First-principles data

## monoclinic InSe [C2/m]
MACE-MPA-0+D3(BJ) (machine-learned potential) results
unit cell volume: 211.0 Å³
number of atoms in the cell: 8
volume per atom: 26.38 Å³

## CuInMg2Se4 [Pmn21]
DFT (r2SCAN) results
volume of the unit cell: 407.5 Å³
number of atoms in the cell: 16